Computed values

Q: What does DFT-PBE give for orthorhombic C1 P1 V3 (Cmcm)?
A: The volume of the conventional unit cell is 227.2 Å³ and the number of formula units Z is 4.